According to r²SCAN, a-(HfO2)0.667(Ta2O5)0.17(ZrO2)0.164 (remark: a learned potential made the glass) has a static dielectric constant of 19.829.
According to r²SCAN, amorphous Zn56Mg20Sn16Ga8 oxide (remark: a learned potential made the glass) has a static dielectric constant of 12.576.
At the r²SCAN level, a-(SiO2)0.81(P2O5)0.119(K2O)0.071 (remark: a learned potential made the glass) shows a static dielectric constant of 4.558.
At the r²SCAN level, a-Si0.78Y0.22O1.087N0.535 (remark: a learned potential made the glass) shows a static dielectric constant of 9.204.
At the r²SCAN level, a-(HfO2)0.694(Al2O3)0.087(ZrO2)0.15(Y2O3)0.069 (remark: a learned potential made the glass) shows a static dielectric constant of 20.081.
At the r²SCAN level, a-(SnO2)0.56(ZnO)0.38(ZrO2)0.06 (remark: a learned potential made the glass) shows a static dielectric constant of 16.1.
At the r²SCAN level, a-Ca0.5Si0.5O0.629N0.581 (remark: a learned potential made the glass) shows a static dielectric constant of 11.778.
According to r²SCAN, a-Al0.63Mg0.27Hf0.05Si0.05O0.877N0.358 (remark: a learned potential made the glass) has a static dielectric constant of 10.054.
According to r²SCAN, a-(SnO2)0.63(ZnO)0.265(In2O3)0.061(Ga2O3)0.044 (remark: a learned potential made the glass) has a static dielectric constant of 13.7.
At the r²SCAN level, a-La0.61Si0.3Hf0.09O0.883N0.541 (remark: a learned potential made the glass) shows a static dielectric constant of 21.518.
At the r²SCAN level, a-(Al2O3)0.282(ZnO)0.385(HfO2)0.333 (remark: a learned potential made the glass) shows a static dielectric constant of 12.703.
According to r²SCAN, a-(Ta2O5)0.424(Nb2O5)0.271(WO3)0.305 (remark: a learned potential made the glass) has a static dielectric constant of 20.127.
At the r²SCAN level, a-(SiO2)0.814(Al2O3)0.13(GeO2)0.056 (remark: a learned potential made the glass) shows a static dielectric constant of 4.652.
According to r²SCAN, a-(ZrO2)0.86(HfO2)0.104(Al2O3)0.036 (remark: a learned potential made the glass) has a static dielectric constant of 21.208.
According to r²SCAN, a-(Ta2O5)0.83(La2O3)0.17 (remark: a learned potential made the glass) has a static dielectric constant of 17.801.
At the r²SCAN level, a-(SnO2)0.763(Al2O3)0.156(WO3)0.081 (remark: a learned potential made the glass) shows a static dielectric constant of 13.461.
At the r²SCAN level, a-(Al2O3)0.73(Nb2O5)0.27 (remark: a learned potential made the glass) shows a static dielectric constant of 12.274.
According to r²SCAN, a-(SiO2)0.725(Al2O3)0.088(B2O3)0.082(TiO2)0.105 (remark: a learned potential made the glass) has a static dielectric constant of 4.594.
According to r²SCAN, a-(HfO2)0.925(La2O3)0.075 (remark: a learned potential made the glass) has a static dielectric constant of 18.468.
According to r²SCAN, a-Ge26As19Sb14Se41 (remark: a learned potential made the glass) has a static dielectric constant of 17.939.
At the r²SCAN level, amorphous Si90B10 oxynitride with 57% N (remark: a learned potential made the glass) shows a static dielectric constant of 6.46.